First-principles data

## As₂Ba₂CoO₈ (P1̄)
r2SCAN+U results
phonon entropy at 50 K: 34 J/(mol K)
phonon entropy at 100 K: 100 J/(mol K)
phonon entropy at 200 K: 220 J/(mol K)
phonon entropy at 298 K: 311 J/(mol K)
phonon entropy at 600 K: 504 J/(mol K)
phonon entropy at 1000 K: 662 J/(mol K)

## AlSb₂Ti₅ (I4/mcm)
r2SCAN results
phonon entropy at 50 K: 16.0 J/(mol K)
phonon entropy at 100 K: 64.0 J/(mol K)
phonon entropy at 200 K: 159.2 J/(mol K)
phonon entropy at 298 K: 228.8 J/(mol K)
phonon entropy at 600 K: 361.6 J/(mol K)
phonon entropy at 1000 K: 461.6 J/(mol K)

## MAX-phase CGaTi₂
r2SCAN results
phonon entropy at 50 K: 5.2 J/(mol K)
phonon entropy at 100 K: 21.2 J/(mol K)
phonon entropy at 200 K: 56.0 J/(mol K)
phonon entropy at 298 K: 84.8 J/(mol K)
phonon entropy at 600 K: 146.0 J/(mol K)
phonon entropy at 1000 K: 194.8 J/(mol K)

## As₂BaCu₂O₈ (P2₁/c)
r2SCAN results
phonon entropy at 50 K: 29 J/(mol K)
phonon entropy at 100 K: 87 J/(mol K)
phonon entropy at 200 K: 195 J/(mol K)
phonon entropy at 298 K: 283 J/(mol K)
phonon entropy at 600 K: 476 J/(mol K)
phonon entropy at 1000 K: 632 J/(mol K)

## Cs₂O₃Zr (Cmcm)
r2SCAN results
phonon entropy at 50 K: 36.6 J/(mol K)
phonon entropy at 100 K: 82.8 J/(mol K)
phonon entropy at 200 K: 150.6 J/(mol K)
phonon entropy at 298 K: 198.6 J/(mol K)
phonon entropy at 600 K: 294.6 J/(mol K)
phonon entropy at 1000 K: 369.0 J/(mol K)

## Hf₆O (R3̄)
r2SCAN results
phonon entropy at 50 K: 28.7 J/(mol K)
phonon entropy at 100 K: 93.1 J/(mol K)
phonon entropy at 200 K: 188.3 J/(mol K)
phonon entropy at 298 K: 252.0 J/(mol K)
phonon entropy at 600 K: 369.6 J/(mol K)
phonon entropy at 1000 K: 457.8 J/(mol K)

## TiMnNiAl (F-43m)
r2SCAN results
phonon entropy at 50 K: 2.0 J/(mol K)
phonon entropy at 100 K: 16.0 J/(mol K)
phonon entropy at 200 K: 56.0 J/(mol K)
phonon entropy at 298 K: 88.4 J/(mol K)
phonon entropy at 600 K: 153.2 J/(mol K)
phonon entropy at 1000 K: 203.2 J/(mol K)

## O₆RuSr₃ (R3̄)
r2SCAN results
phonon entropy at 50 K: 18 J/(mol K)
phonon entropy at 100 K: 63 J/(mol K)
phonon entropy at 200 K: 156 J/(mol K)
phonon entropy at 298 K: 232 J/(mol K)
phonon entropy at 600 K: 388 J/(mol K)
phonon entropy at 1000 K: 512 J/(mol K)

## Mn₃Nb₆O₁₁ (P3̄m1)
r2SCAN+U results
phonon entropy at 50 K: 14 J/(mol K)
phonon entropy at 100 K: 72 J/(mol K)
phonon entropy at 200 K: 230 J/(mol K)
phonon entropy at 298 K: 372 J/(mol K)
phonon entropy at 600 K: 678 J/(mol K)
phonon entropy at 1000 K: 922 J/(mol K)

## H₃O₈PRb₂Se (Pc)
r2SCAN results
phonon entropy at 50 K: 51 J/(mol K)
phonon entropy at 100 K: 125 J/(mol K)
phonon entropy at 200 K: 234 J/(mol K)
phonon entropy at 298 K: 316 J/(mol K)
phonon entropy at 600 K: 501 J/(mol K)
phonon entropy at 1000 K: 664 J/(mol K)

## InMg₂ (P6̄2m)
r2SCAN results
phonon entropy at 50 K: 14.4 J/(mol K)
phonon entropy at 100 K: 41.4 J/(mol K)
phonon entropy at 200 K: 83.4 J/(mol K)
phonon entropy at 298 K: 111.0 J/(mol K)
phonon entropy at 600 K: 162.0 J/(mol K)
phonon entropy at 1000 K: 199.8 J/(mol K)

## KGaH4 (Pnma)
r2SCAN results
phonon entropy at 50 K: 20.4 J/(mol K)
phonon entropy at 100 K: 48.6 J/(mol K)
phonon entropy at 200 K: 89.4 J/(mol K)
phonon entropy at 298 K: 120.0 J/(mol K)
phonon entropy at 600 K: 189.0 J/(mol K)
phonon entropy at 1000 K: 251.4 J/(mol K)

## ZnGaON (Pca21)
r2SCAN results
phonon entropy at 50 K: 4.0 J/(mol K)
phonon entropy at 100 K: 18.4 J/(mol K)
phonon entropy at 200 K: 49.2 J/(mol K)
phonon entropy at 298 K: 76.0 J/(mol K)
phonon entropy at 600 K: 135.2 J/(mol K)
phonon entropy at 1000 K: 183.6 J/(mol K)

## pyrite-type CdS₂ (Pa3̄)
r2SCAN results
phonon entropy at 50 K: 13.2 J/(mol K)
phonon entropy at 100 K: 36.3 J/(mol K)
phonon entropy at 200 K: 73.8 J/(mol K)
phonon entropy at 298 K: 99.9 J/(mol K)
phonon entropy at 600 K: 149.4 J/(mol K)
phonon entropy at 1000 K: 187.2 J/(mol K)

## AlLaO₃ (Imma)
r2SCAN results
phonon entropy at 50 K: 5.0 J/(mol K)
phonon entropy at 100 K: 20.5 J/(mol K)
phonon entropy at 200 K: 57.0 J/(mol K)
phonon entropy at 298 K: 90.0 J/(mol K)
phonon entropy at 600 K: 164.0 J/(mol K)
phonon entropy at 1000 K: 224.5 J/(mol K)

## Zr2Al4C5 (R-3m)
r2SCAN results
phonon entropy at 50 K: 3 J/(mol K)
phonon entropy at 100 K: 24 J/(mol K)
phonon entropy at 200 K: 90 J/(mol K)
phonon entropy at 298 K: 157 J/(mol K)
phonon entropy at 600 K: 312 J/(mol K)
phonon entropy at 1000 K: 443 J/(mol K)

## CaFe2PN (Cmcm)
r2SCAN results
phonon entropy at 50 K: 3.5 J/(mol K)
phonon entropy at 100 K: 21.5 J/(mol K)
phonon entropy at 200 K: 68.0 J/(mol K)
phonon entropy at 298 K: 106.5 J/(mol K)
phonon entropy at 600 K: 185.5 J/(mol K)
phonon entropy at 1000 K: 247.0 J/(mol K)

## IrSSn (P2₁/c)
r2SCAN results
phonon entropy at 50 K: 8.4 J/(mol K)
phonon entropy at 100 K: 28.8 J/(mol K)
phonon entropy at 200 K: 66.0 J/(mol K)
phonon entropy at 298 K: 92.4 J/(mol K)
phonon entropy at 600 K: 142.5 J/(mol K)
phonon entropy at 1000 K: 180.3 J/(mol K)

## Ca₃CoO₁₂Se₄ (I4₁/a)
r2SCAN+U results
phonon entropy at 50 K: 56 J/(mol K)
phonon entropy at 100 K: 160 J/(mol K)
phonon entropy at 200 K: 340 J/(mol K)
phonon entropy at 298 K: 482 J/(mol K)
phonon entropy at 600 K: 780 J/(mol K)
phonon entropy at 1000 K: 1022 J/(mol K)

## BeMgO₂ (Pna2₁)
r2SCAN results
phonon entropy at 50 K: 1.2 J/(mol K)
phonon entropy at 100 K: 6.4 J/(mol K)
phonon entropy at 200 K: 24.4 J/(mol K)
phonon entropy at 298 K: 45.2 J/(mol K)
phonon entropy at 600 K: 98.8 J/(mol K)
phonon entropy at 1000 K: 145.6 J/(mol K)

## AgCuGeSe₃ (Cc)
r2SCAN results
phonon entropy at 50 K: 43.8 J/(mol K)
phonon entropy at 100 K: 102.6 J/(mol K)
phonon entropy at 200 K: 187.8 J/(mol K)
phonon entropy at 298 K: 243.6 J/(mol K)
phonon entropy at 600 K: 345.6 J/(mol K)
phonon entropy at 1000 K: 421.8 J/(mol K)

## B₂CS (I4̄2d)
r2SCAN results
phonon entropy at 50 K: 0.0 J/(mol K)
phonon entropy at 100 K: 2.0 J/(mol K)
phonon entropy at 200 K: 12.8 J/(mol K)
phonon entropy at 298 K: 28.4 J/(mol K)
phonon entropy at 600 K: 75.2 J/(mol K)
phonon entropy at 1000 K: 119.6 J/(mol K)

## Br₃Ca₂O₂ (C2/m)
r2SCAN+rVV10 results
phonon entropy at 50 K: 37.1 J/(mol K)
phonon entropy at 100 K: 100.1 J/(mol K)
phonon entropy at 200 K: 192.5 J/(mol K)
phonon entropy at 298 K: 253.4 J/(mol K)
phonon entropy at 600 K: 367.5 J/(mol K)
phonon entropy at 1000 K: 455.0 J/(mol K)

## MnSe₃Zr (P2₁/m)
r2SCAN+rVV10 results
phonon entropy at 50 K: 22.5 J/(mol K)
phonon entropy at 100 K: 68.5 J/(mol K)
phonon entropy at 200 K: 139.5 J/(mol K)
phonon entropy at 298 K: 186.0 J/(mol K)
phonon entropy at 600 K: 271.0 J/(mol K)
phonon entropy at 1000 K: 334.5 J/(mol K)

## RuSi2 (Cmce)
r2SCAN results
phonon entropy at 50 K: 1.5 J/(mol K)
phonon entropy at 100 K: 9.9 J/(mol K)
phonon entropy at 200 K: 35.7 J/(mol K)
phonon entropy at 298 K: 58.5 J/(mol K)
phonon entropy at 600 K: 105.9 J/(mol K)
phonon entropy at 1000 K: 142.8 J/(mol K)

## Ba₃Hf₂MnO₉ (P3̄m1)
r2SCAN+U results
phonon entropy at 50 K: 22 J/(mol K)
phonon entropy at 100 K: 90 J/(mol K)
phonon entropy at 200 K: 228 J/(mol K)
phonon entropy at 298 K: 340 J/(mol K)
phonon entropy at 600 K: 574 J/(mol K)
phonon entropy at 1000 K: 759 J/(mol K)

## Ba₃MgO₉Pt₂ (P6₃/mmc)
r2SCAN results
phonon entropy at 50 K: 38 J/(mol K)
phonon entropy at 100 K: 114 J/(mol K)
phonon entropy at 200 K: 256 J/(mol K)
phonon entropy at 298 K: 369 J/(mol K)
phonon entropy at 600 K: 603 J/(mol K)
phonon entropy at 1000 K: 788 J/(mol K)

## Na4OI2 (I4/mmm)
r2SCAN results
phonon entropy at 50 K: 40.6 J/(mol K)
phonon entropy at 100 K: 105.0 J/(mol K)
phonon entropy at 200 K: 200.2 J/(mol K)
phonon entropy at 298 K: 263.9 J/(mol K)
phonon entropy at 600 K: 382.2 J/(mol K)
phonon entropy at 1000 K: 470.4 J/(mol K)

## Mg₃Nb₂O₈ (Cmce)
r2SCAN results
phonon entropy at 50 K: 9 J/(mol K)
phonon entropy at 100 K: 43 J/(mol K)
phonon entropy at 200 K: 136 J/(mol K)
phonon entropy at 298 K: 222 J/(mol K)
phonon entropy at 600 K: 412 J/(mol K)
phonon entropy at 1000 K: 568 J/(mol K)

## CsHgNdSe₃ (Cmcm)
r2SCAN+rVV10 results
phonon entropy at 50 K: 60.0 J/(mol K)
phonon entropy at 100 K: 131.4 J/(mol K)
phonon entropy at 200 K: 223.8 J/(mol K)
phonon entropy at 298 K: 281.4 J/(mol K)
phonon entropy at 600 K: 385.2 J/(mol K)
phonon entropy at 1000 K: 460.8 J/(mol K)

## P₃ScSr₃ (Pnma)
r2SCAN+rVV10 results
phonon entropy at 50 K: 24.5 J/(mol K)
phonon entropy at 100 K: 78.4 J/(mol K)
phonon entropy at 200 K: 169.4 J/(mol K)
phonon entropy at 298 K: 232.4 J/(mol K)
phonon entropy at 600 K: 350.0 J/(mol K)
phonon entropy at 1000 K: 438.2 J/(mol K)

## spinel Al₂MgS₄
r2SCAN results
phonon entropy at 50 K: 6.3 J/(mol K)
phonon entropy at 100 K: 32.2 J/(mol K)
phonon entropy at 200 K: 100.1 J/(mol K)
phonon entropy at 298 K: 156.1 J/(mol K)
phonon entropy at 600 K: 268.1 J/(mol K)
phonon entropy at 1000 K: 354.9 J/(mol K)